First-principles data

orthorhombic CaYSi2 [#38] / r²SCAN / volume of the unit cell (Z = 2): 179.9 Å³ / volume per atom: 22.49 Å³
monoclinic Na2BaGeSb2(PO4)6 [#12] / r²SCAN / volume of the unit cell: 950.4 Å³ / number of atoms in the cell: 72
tetragonal Ta4V5 [#139] / r²SCAN / volume of the unit cell: 278.4 Å³ / number of atoms in the cell: 18
triclinic Cu2Si2O5 [#1] / r2SCAN+U+rVV10 / volume of the unit cell (Z = 2): 255.8 Å³ / volume per atom: 14.21 Å³
rhombohedral BaAg4S3 [#167] / r2SCAN+rVV10 / volume of the unit cell (hexagonal axes, 48 atoms): 1168 Å³ / volume per atom: 24.33 Å³
cubic perovskite CsYbCl3 [#221] / PBEsol+SOC / volume of the unit cell: 151.8 Å³ / number of atoms in the cell: 5 / volume per atom: 30.36 Å³
triclinic Mg2Zn3Te2O3 [#1] / GGA-PBEsol / volume of the unit cell: 171.3 Å³ / number of atoms in the cell: 10
orthorhombic Eu3Rh8B6 [#69] / r²SCAN / volume of the unit cell (68 atoms): 932.3 Å³ / volume per atom: 13.71 Å³
BiO2 [C2/c] / r²SCAN / volume of the unit cell: 2051 Å³ / number of atoms in the cell: 144 / volume per atom: 14.24 Å³
monoclinic TiV2O7 [#12] / r²SCAN / volume of the unit cell: 761.2 Å³ / number of atoms in the cell: 40
cubic indium(I) chloride [#216] / r2SCAN+rVV10 / volume of the unit cell: 343.1 Å³ / number of atoms in the cell: 8
triclinic tellurium chloride pentafluoride [#1] / r2SCAN+D4 / volume of the unit cell (7 atoms): 122.9 Å³ / volume per atom: 17.55 Å³